GeO$_4$Ti (Cmmm, #65)
functional: mBEEF
E$_{form}$: -2.58 eV per atom

NbNiSb (Pnma, #62)
functional: r²SCAN
number of electrons in occupied 5p states per Sb atom: 3.5
antimony 5p band centre (filled states only, Fermi level at zero): -4.80 eV

Ac$_2$S$_2$Te (P$\bar{3}$m1, #164), (11$\bar{2}$0) facet, 4.8 Å thick film
functional: PBEsol
E$_{vac}$ − E$_{VBM}$: 4.65 eV

C$_{16}$H$_{16}$O$_3$ (P$\bar{1}$, #2)
functional: r2SCAN+rVV10
bulk/shear modulus ratio: 2.13
longitudinal sound velocity v$_L$: 3.67 km/s
shear sound velocity: 1.97 km/s
Debye sound velocity v$_D$: 2.20 km/s
Debye temperature: 315 K
minimum lattice thermal conductivity: 0.98 W/m-K

Tl2Y2TiS6 (C2/m)
functional: r2SCAN+rVV10
shortest Ti–S bond length: 2.47 Å
shortest Y–S bond length: 2.72 Å
shortest Tl–S bond length: 3.11 Å

AgCuO$_2$ (P2$_1$/c, #14), (010) facet, 9.8 Å thick film
functional: rev-vdW-DF2
remark: doubtful: it includes the strain energy of another functional's geometry
E$_{surf}$: 1.31 J m⁻²

AgCl$_5$Li$_4$ (R3m, #160)
functional: r²SCAN
min. optical phonon freq. at Γ (imag. as negative): 19.13 cm⁻¹
orientationally averaged electronic relative permittivity ε$_r$,∞: 2.615
mean long-wavelength refractive index: 1.617
linear birefringence (e-ray index minus o-ray index): 0.001

3C-CSi (F$\bar{4}$3m, #216), Si$_\text{C}$ defect
functional: DD-RSH-CAM
remark: further charges may be stable
(1+/0) charge transition level above the VBM: 0.53 eV
(1+/0) charge transition level below the CBM: 1.92 eV